Simulation summary

formula & space group & system & functional & workfunction [eV] \\
\hline
Zr$_2$Ta$_2$Rh & I4/mmm & (110) facet, 9.4 Å film & vdW-DF-C09 & 3.77 \\